First-principles data

formula & space group & functional & result \\
\hline
Cl5 Mg2 Rb1 & Cmcm, no. 63 & r²SCAN+rVV10 shifted to the HSE06 gap & long-wavelength index of refraction 1.69; ion-clamped dielectric constant 2.87; refractive index at a wavelength of 589 nm 1.71; birefringence in the long-wavelength limit 0.008; birefringence Δn at 589 nm 0.009; Abbe number Vd 50 \\
Cl1 N1 O6 & C2/c, no. 15 & r²SCAN+rVV10 shifted to the HSE06 gap & long-wavelength index of refraction 1.66; ion-clamped dielectric constant 2.75; refractive index at a wavelength of 589 nm 1.69; birefringence in the long-wavelength limit 0.309; birefringence Δn at 589 nm 0.332; Abbe number Vd 30 \\
Cl8 Mg2 Na1 Tl1 & P2/m, no. 10 & r²SCAN shifted to the HSE06 gap & long-wavelength index of refraction 1.85; ion-clamped dielectric constant 3.43; refractive index at a wavelength of 589 nm 1.93; birefringence in the long-wavelength limit 0.066; birefringence Δn at 589 nm 0.088; Abbe number Vd 12 \\
Br8 Cu2 Na1 U1 & P1̄, no. 2 & r²SCAN+U shifted to the HSE06 gap & long-wavelength index of refraction 2.04; ion-clamped dielectric constant 4.17; refractive index at a wavelength of 589 nm 1.64; birefringence in the long-wavelength limit 0.173; birefringence Δn at 589 nm 0.540; optical absorption edge at 1 μm⁻¹ (direct transitions only) 1.42 eV \\
Er1 Hf1 Mo6 O24 Rb5 & R3̄c, no. 167 & r²SCAN shifted to the HSE06 gap & long-wavelength index of refraction 1.85; ion-clamped dielectric constant 3.43; refractive index at a wavelength of 589 nm 1.89; birefringence in the long-wavelength limit 0.035; birefringence Δn at 589 nm 0.038; Abbe number Vd 32 \\
Cl3 Cu1 H2 O2 Pb2 & I4₁/acd, no. 142 & r²SCAN+rVV10 shifted to the HSE06 gap & long-wavelength index of refraction 2.02; ion-clamped dielectric constant 4.09; refractive index at a wavelength of 589 nm 2.08; birefringence in the long-wavelength limit 0.009; birefringence Δn at 589 nm 0.013; Abbe number Vd 22 \\
α-VO(TeO₃) & - & r²SCAN+U shifted to the HSE06 gap & long-wavelength index of refraction 2.24; ion-clamped dielectric constant 5.00; refractive index at a wavelength of 589 nm 2.34; birefringence in the long-wavelength limit 0.119; birefringence Δn at 589 nm 0.145; optical absorption edge at 1 μm⁻¹ (direct transitions only) 2.79 eV \\
Bi6 Mg1 O20 P4 & P1̄, no. 2 & r²SCAN shifted to the HSE06 gap with spin–orbit coupling & long-wavelength index of refraction 2.06; ion-clamped dielectric constant 4.24; refractive index at a wavelength of 589 nm 2.12; birefringence in the long-wavelength limit 0.056; birefringence Δn at 589 nm 0.063; Abbe number Vd 25 \\
H1 O2 Pm1 & P2₁/m, no. 11 & r²SCAN shifted to the HSE06 gap & long-wavelength index of refraction 1.86; ion-clamped dielectric constant 3.45; refractive index at a wavelength of 589 nm 1.89; birefringence in the long-wavelength limit 0.055; birefringence Δn at 589 nm 0.057; Abbe number Vd 45 \\
Li2 P1 Se4 Tl1 & I4̄2m, no. 121 & r²SCAN+rVV10 shifted to the HSE06 gap & long-wavelength index of refraction 2.55; ion-clamped dielectric constant 6.51; refractive index at a wavelength of 589 nm 2.82; birefringence in the long-wavelength limit 0.054; birefringence Δn at 589 nm 0.045; optical absorption edge at 1 μm⁻¹ (direct transitions only) 2.31 eV \\
Fe1 H2 Li2 O10 P2 V1 & P1̄, no. 2 & r²SCAN+U shifted to the HSE06 gap & long-wavelength index of refraction 1.78; ion-clamped dielectric constant 3.15; refractive index at a wavelength of 589 nm 1.83; birefringence in the long-wavelength limit 0.033; birefringence Δn at 589 nm 0.054; optical absorption edge at 1 μm⁻¹ (direct transitions only) 2.74 eV \\
Be1 K4 P2 & R3̄m, no. 166 & r²SCAN+rVV10 shifted to the HSE06 gap & long-wavelength index of refraction 2.12; ion-clamped dielectric constant 4.49; refractive index at a wavelength of 589 nm 2.37; birefringence in the long-wavelength limit 0.300; birefringence Δn at 589 nm 0.483; optical absorption edge at 1 μm⁻¹ (direct transitions only) 2.62 eV \\
Ag2HgSiSeS3 & Cm & r²SCAN shifted to the HSE06 gap & long-wavelength index of refraction 2.60; ion-clamped dielectric constant 6.73; refractive index at a wavelength of 589 nm 2.87; birefringence in the long-wavelength limit 0.096; birefringence Δn at 589 nm 0.160; optical absorption edge at 1 μm⁻¹ (direct transitions only) 1.60 eV \\
Ac1 Ba2 F8 Rb1 & I4̄m2, no. 119 & r²SCAN shifted to the HSE06 gap & long-wavelength index of refraction 1.49; ion-clamped dielectric constant 2.23; refractive index at a wavelength of 589 nm 1.50; birefringence in the long-wavelength limit 0.000; birefringence Δn at 589 nm 0.000; Abbe number Vd 95 \\
Fe1 O24 P6 Sb3 & R3, no. 146 & r²SCAN+U shifted to the HSE06 gap & long-wavelength index of refraction 1.67; ion-clamped dielectric constant 2.77; refractive index at a wavelength of 589 nm 1.69; birefringence in the long-wavelength limit 0.001; birefringence Δn at 589 nm 0.001; Abbe number Vd 44 \\
Fr1 La2 Li1 O4 & Cmcm, no. 63 & r²SCAN shifted to the HSE06 gap & long-wavelength index of refraction 1.94; ion-clamped dielectric constant 3.78; refractive index at a wavelength of 589 nm 1.98; birefringence in the long-wavelength limit 0.024; birefringence Δn at 589 nm 0.026; Abbe number Vd 35 \\
Ca1 Cd1 Cl6 Mg1 & P3̄1c, no. 163 & r²SCAN+rVV10 shifted to the HSE06 gap & long-wavelength index of refraction 1.75; ion-clamped dielectric constant 3.07; refractive index at a wavelength of 589 nm 1.78; birefringence in the long-wavelength limit 0.016; birefringence Δn at 589 nm 0.017; Abbe number Vd 44 \\
Nd1 O8 Rb3 V2 & P3̄m1, no. 164 & r²SCAN shifted to the HSE06 gap & long-wavelength index of refraction 1.82; ion-clamped dielectric constant 3.30; refractive index at a wavelength of 589 nm 1.85; birefringence in the long-wavelength limit 0.053; birefringence Δn at 589 nm 0.056; Abbe number Vd 30 \\
CeGdO2I2 & P4mm & r²SCAN+rVV10 shifted to the HSE06 gap & long-wavelength index of refraction 1.98; ion-clamped dielectric constant 3.92; refractive index at a wavelength of 589 nm 2.01; birefringence in the long-wavelength limit 0.084; birefringence Δn at 589 nm 0.090; Abbe number Vd 43 \\
Cs2PaI5Cl & I4mm & r²SCAN+rVV10 shifted to the HSE06 gap & long-wavelength index of refraction 1.84; ion-clamped dielectric constant 3.37; refractive index at a wavelength of 589 nm 1.88; birefringence in the long-wavelength limit 0.024; birefringence Δn at 589 nm 0.027; Abbe number Vd 30 \\
La2 Rb3 Te6 U1 & C2/m, no. 12 & r²SCAN+rVV10 shifted to the HSE06 gap & long-wavelength index of refraction 2.38; ion-clamped dielectric constant 5.66; refractive index at a wavelength of 589 nm 2.37; birefringence in the long-wavelength limit 0.179; birefringence Δn at 589 nm 0.037; optical absorption edge at 1 μm⁻¹ (direct transitions only) 1.46 eV \\
C1 K3 Mg1 O7 P1 & Pmmn, no. 59 & r²SCAN shifted to the HSE06 gap & long-wavelength index of refraction 1.56; ion-clamped dielectric constant 2.43; refractive index at a wavelength of 589 nm 1.57; birefringence in the long-wavelength limit 0.068; birefringence Δn at 589 nm 0.072; Abbe number Vd 77 \\
Cl8 Li3 Pu2 & P1̄, no. 2 & r²SCAN shifted to the HSE06 gap & long-wavelength index of refraction 2.71; ion-clamped dielectric constant 7.36; refractive index at a wavelength of 589 nm 1.87; birefringence in the long-wavelength limit 1.987; birefringence Δn at 589 nm 0.211; optical absorption edge at 1 μm⁻¹ (direct transitions only) 0.42 eV \\
C₁₈H₆Ca₃O₁₂ & R3̄, no. 148 & r²SCAN+rVV10 shifted to the HSE06 gap & long-wavelength index of refraction 1.78; ion-clamped dielectric constant 3.15; refractive index at a wavelength of 589 nm 1.82; birefringence in the long-wavelength limit 0.392; birefringence Δn at 589 nm 0.444; Abbe number Vd 22 \\